Simulation summary

1. ordered Sn₀.₆₂₅Si₀.₃₇₅ (P-43m): PET-OMAD-S (machine-learned potential) longitudinal wave velocity of the polycrystalline aggregate 4.124 km/s, transverse sound velocity vt of the polycrystalline aggregate 2.212 km/s, Debye temperature (elastic) 240.1 K
2. Sc₂GaN₃ (I4/mmm), under uniaxial strain of -3% in the [001] direction: DFT (PBEsol) longitudinal wave velocity of the polycrystalline aggregate 8.864 km/s, transverse sound velocity vt of the polycrystalline aggregate 5.272 km/s, Debye temperature (elastic) 792.6 K